| Crystal | Symmetry | Functional | Curie–Weiss temperature excluding 4f moments [K] |
|---|---|---|---|
| SmMn(SeO3)2Cl | P-1 | r²SCAN+U | 3.4 |